First-principles data

1. triclinic C₂₆H₂₆Cu₂N₈O₈ in P-1: r2SCAN+rVV10 electron occupation of the 2p subshell per nitrogen atom 3.3, nitrogen 2p band centre (filled states only, valence band top at zero) -5.53 eV, electron occupation of the 1s subshell per hydrogen atom 0.7, hydrogen 1s band centre (filled states only, valence band top at zero) -6.50 eV
2. tetragonal Y₃Co₂Ni in P4/mmm: DFT (r2SCAN) electron occupation of the 4d subshell per yttrium atom 2.3, barycentre of the filled part of the Y 4d band referenced to the Fermi energy -1.87 eV, electron occupation of the 3d subshell per cobalt atom 7.8, barycentre of the filled part of the Co 3d band referenced to the Fermi energy -1.70 eV, electron occupation of the 3d subshell per nickel atom 8.9, barycentre of the filled part of the Ni 3d band referenced to the Fermi energy -1.76 eV